## ordered LaGa<sub>0.75</sub>Al<sub>0.25</sub> (Pmm2)
DFT-r2SCAN results
shear modulus of elasticity: 21.2 GPa
Young's modulus: 55.4 GPa
transverse contraction ratio: 0.30
mass per unit volume: 5.78 g cm⁻³
bulk modulus: 46.9 GPa
universal anisotropy index A^U: 3.0

## Cu(111) deposited on CdF<sub>2</sub>(110)
r2SCAN+rVV10 results
film–substrate separation: 2.27 Å

## Ni<sub>2</sub>Mn<sub>3</sub>Fe(PO<sub>4</sub>)<sub>6</sub> (P1)
r2SCAN+U results
hole mass along an axis tilted 6° from [1−1−1]: 1.5 mₑ
hole mass along an axis tilted 5° from [1−11]: 5.0 mₑ
hole mass along an axis tilted 2° from [11−1]: 26 mₑ

## Cu<sub>0.75</sub>Ag<sub>0.25</sub>AlTe<sub>2</sub> (I-42d), random substitutional alloy
r2SCAN+rVV10 results
heat of formation: -0.39 eV/atom

## interface of AlAs<sub>0.625</sub>Sb<sub>0.375</sub> with In<sub>0.5625</sub>Al<sub>0.4375</sub>As<sub>0.6875</sub>Sb<sub>0.3125</sub> on InP(001)
HSE06 + SOC results
conduction-band offset (In<sub>0.5625</sub>Al<sub>0.4375</sub>As<sub>0.6875</sub>Sb<sub>0.3125</sub> minus AlAs<sub>0.625</sub>Sb<sub>0.375</sub>): -0.265 eV
valence-band offset (AlAs<sub>0.625</sub>Sb<sub>0.375</sub> minus In<sub>0.5625</sub>Al<sub>0.4375</sub>As<sub>0.6875</sub>Sb<sub>0.3125</sub>): -0.309 eV
calculated bandgap of AlAs<sub>0.625</sub>Sb<sub>0.375</sub>: 1.523 eV
calculated bandgap of In<sub>0.5625</sub>Al<sub>0.4375</sub>As<sub>0.6875</sub>Sb<sub>0.3125</sub>: 0.948 eV

## MgY<sub>2</sub>Ni<sub>4</sub>Si<sub>3</sub> (P-4m2)
DFT-r2SCAN results
density of states within about 0.2 eV of the Fermi energy: 0.609 states/eV per atom

## Ga<sub>3</sub>Al<sub>5</sub>PAs<sub>7</sub> (R3m)
DFT-r2SCAN results
volume per atom: 22.5 Å^3/atom

## ZnMn<sub>4</sub>O<sub>8</sub>(0001) surface (R-3m), terminated by half a layer of Zn, with 4 O beneath
DFT-r2SCAN results
perpendicular relaxation of the outermost zinc atoms away from the slab's central plane: -0.02 Å

## BiTaO<sub>4</sub> (Pnna), titanium dopant on a tantalum site (Ti<sub>Ta</sub>), at the defect's most favorable μ limit
r2SCAN with HSE06 band edges results
remark: further charges may be stable
E<sub>f</sub>(q = -1, E<sub>F</sub> = E<sub>VBM</sub>): 2.50 eV

## WInO<sub>4</sub> (P2<sub>1</sub>/c)
DFT-r2SCAN results
shortest interatomic distance: 1.922 Å

## Zr<sub>6</sub>RuN<sub>4</sub> (Cmcm)
DFT-r2SCAN results
V<sub>zz</sub> at the Ru nucleus: -11.0 ×10²¹ V/m²
asymmetry parameter of the electric field gradient at Ru: 0.70
modulus of the ruthenium nuclear quadrupole coupling e²Qq/h: 122 MHz
frequency of the uppermost Ru NQR line: 34.0 MHz

## glassy Si<sub>0.62</sub>B<sub>0.28</sub>Ca<sub>0.1</sub>O<sub>0.573</sub>N<sub>0.791</sub>
r2SCAN+rVV10 results
remark: a learned potential made the glass
v<sub>L</sub>: 7.89 km s⁻¹
transverse speed of sound: 4.47 km s⁻¹

## OsGaOCl4 (C2/m)
DFT-HSE06 results
calculated band gap E<sub>g</sub>: 0.00 eV

## CaMoNiP2 (I-4m2)
DFT-r2SCAN results
N_3d(E<sub>F</sub>) of Ca in states/(eV·Ca atom): 0.23
N_4d(E<sub>F</sub>) of Mo in states/(eV·Mo atom): 0.99
N_3d(E<sub>F</sub>) of Ni in states/(eV·Ni atom): 0.28
N_3p(E<sub>F</sub>) of P in states/(eV·P atom): 0.17

## BaCu<sub>6</sub>Al<sub>12</sub> (R-3m)
DFT-r2SCAN results
modulus of the copper nuclear quadrupole coupling e²Qq/h: 5.95 MHz
frequency of the uppermost Cu NQR line: 2.99 MHz

## Ba<sub>2</sub>GaBi<sub>3</sub> (Pmm2)
r2SCAN+rVV10 results
product of resistivity and electron mean free path along the least favourable axis: 32.5 ×10⁻¹⁶ Ω m²

## BaAg<sub>4</sub>As<sub>3</sub> (P4/mmm)
DFT-r2SCAN results
mean Ba Bader volume: 25.8 Å³
mean Ag Bader volume: 20.5 Å³
mean As Bader volume: 23.4 Å³

## Zr<sub>4</sub>RhCd (P4/mmm)
DFT-r2SCAN results
plasma energy ħω_p: 3.61 eV
√⟨v_F²⟩: 3.97 ×10⁵ m/s
λ × ρ<sub>0</sub>: 16.2 ×10⁻¹⁶ Ω m²
lowest plasma frequency ω<sub>p</sub>: 2.54 eV
Drude plasma energy (maximum over directions): 4.04 eV
resistivity scaling figure of merit ρλ for the best axis: 12.9 ×10⁻¹⁶ Ω m²

## Au<sub>2</sub>SbP<sub>2</sub> (C2/m)
DFT-r2SCAN results
remark: metallic, and in good metals electrons carry most of the heat
Pugh's ratio B/G: 2.51
P-wave velocity V<sub>P</sub>: 3.78 km s⁻¹
transverse wave speed c<sub>T</sub>: 1.93 km s⁻¹
Debye-averaged speed of sound: 2.16 km s⁻¹
Debye temperature: 231 K
minimal lattice thermal conductivity (k<sub>min</sub>): 0.55 W m-1 K-1

## Ta<sub>5</sub>V<sub>5</sub>Ru<sub>2</sub> (Pmmm), m/n superlattice, m = 1, n = 1
PET-MAD-S 1.6 (machine-learned potential) results
heat of formation: -0.16 eV/atom

## BaAuAlGe<sub>2</sub> (I4mm)
DFT-r2SCAN results
stiffness matrix element C<sub>11</sub>: 108 GPa
stiffness matrix element C<sub>12</sub>: 48.2 GPa
stiffness matrix element C<sub>13</sub>: 51.5 GPa
stiffness matrix element C<sub>33</sub>: 107 GPa
stiffness matrix element C<sub>44</sub>: 49.0 GPa
stiffness matrix element C<sub>66</sub>: 32.4 GPa

## Fe<sub>12</sub>Ge<sub>3</sub>As<sub>2</sub> (R32)
DFT-r2SCAN results
N_3d(E<sub>F</sub>) of Fe in states/(eV·Fe atom): 0.64
N_4s(E<sub>F</sub>) of Ge in states/(eV·Ge atom): 0.045
N_4p(E<sub>F</sub>) of Ge in states/(eV·Ge atom): 0.34
N_4s(E<sub>F</sub>) of As in states/(eV·As atom): 0.034
N_4p(E<sub>F</sub>) of As in states/(eV·As atom): 0.34

## YScN2 (P4/mmm)
r2SCAN + SOC results
remark: The undoped crystal's own electrons and holes change the coefficient by 10 μV/K or more up to 10¹⁹ per cm³ at 600 K and up to 10¹⁹ at 900 K, and the second set's often at heavier doping and lower temperature too. Those values, of which some even have their sign reversed, hang on the gap, and on giving electrons and holes the same relaxation time. r2SCAN usually makes a gap too narrow. HSE06 gives these bands a gap of 0.97 eV
ratio of a-axis electrical conductivity to relaxation time at room temperature without doping: 0.00097 ×10¹⁸ per Ω m s
ratio of a-axis electrical conductivity to relaxation time at 600 K without doping: 0.16 ×10¹⁸ per Ω m s
ratio of a-axis electrical conductivity to relaxation time at 900 K without doping: 1.1 ×10¹⁸ per Ω m s
σ<sub>c</sub>/τ (undoped, 300 K): 0.0010 ×10¹⁸ per Ω m s
σ<sub>c</sub>/τ (undoped, 600 K): 0.16 ×10¹⁸ per Ω m s
σ<sub>c</sub>/τ (undoped, 900 K): 1.2 ×10¹⁸ per Ω m s

## La<sub>2</sub>Pd<sub>4</sub>AuGe<sub>3</sub> (P-4m2)
DFT-r2SCAN results
density of states at the Fermi level: 0.58 per eV per atom

## GaPd<sub>2</sub>Tb (Pnma)
DFT-r2SCAN results
Tb 5d electron count per atom (filled states): 2.0
normalized first moment of the occupied Tb 5d projected density of states about E<sub>F</sub>: -2.56 eV
Pd 4d electron count per atom (filled states): 9.3
normalized first moment of the occupied Pd 4d projected density of states about E<sub>F</sub>: -3.29 eV
Ga 4s electron count per atom (filled states): 1.2
normalized first moment of the occupied Ga 4s projected density of states about E<sub>F</sub>: -6.95 eV

## Fe(H<sub>2</sub>PO<sub>4</sub>)<sub>2</sub>·2H<sub>2</sub>O (P2<sub>1</sub>/c)
r2SCAN+U+rVV10 results
highest phonon frequency ω<sub>max</sub>: 3418 1/cm
maximum ω<sub>LO</sub>(Γ): 3418 1/cm
average phonon frequency: 929 1/cm
Debye temperature from the mean phonon frequency: 1781 K
largest phonon band gap: 1026 1/cm
zero-point energy correction: 172.7 meV/atom

## NiRu<sub>3</sub>Ir<sub>12</sub> (P4/mmm)
DFT-r2SCAN results
stiffness matrix element C<sub>11</sub>: 593 GPa
stiffness matrix element C<sub>12</sub>: 239 GPa
stiffness matrix element C<sub>13</sub>: 236 GPa
stiffness matrix element C<sub>33</sub>: 584 GPa
stiffness matrix element C<sub>44</sub>: 257 GPa
stiffness matrix element C<sub>66</sub>: 275 GPa

## glassy W<sub>36</sub>Si<sub>14</sub>N<sub>50</sub>
DFT-r2SCAN results
remark: a learned potential made the glass; this method failed its lab check
κ<sub>tot</sub> at 600 K: 2.63 W m-1 K-1

## four-layer hexagonal BaRuO<sub>3</sub>, Si in dilute solid solution
DFT-r2SCAN results
remark: it replaces Ru
solution enthalpy at the solid solubility limit: 1.51 eV
ΔV on adding the solute: -6.2 Å³ per solute atom

## CsKTiSe<sub>3</sub> (C2/m)
r2SCAN+rVV10 shifted to the HSE06 gap results
b-axis refractive index at 589 nm: 2.28
RI at 589 nm (vibration direction 3° from a): 2.40
principal refractive index at 589 nm (axis nearly normal to the ab plane): 2.52

## LiMg2RuH7 (P63/mmc), H vacancy, site 2c at 1/3 2/3 0.25
r2SCAN with HSE06 band edges results
remark: further charges may be stable
charge-state transition level (+/0) referenced to the VBM: 3.38 eV
charge-state transition level (+/0) under the CBM: 1.17 eV
charge-state transition level (0/-) referenced to the VBM: 3.68 eV
charge-state transition level (0/-) under the CBM: 0.86 eV

## PtNi<sub>4</sub> (I4/m)
WC results
density of states within about 0.2 eV of the Fermi energy: 1.510 states/eV per atom
spin polarization near the Fermi level: -73.44 %
largest local magnetic moment (spin contribution): 0.678 μ_B